Simulation summary

PBEsol+SOC run on rock-salt CdTe (Fm-3m) finished: volume of the unit cell (8 atoms) = 216.3 Å³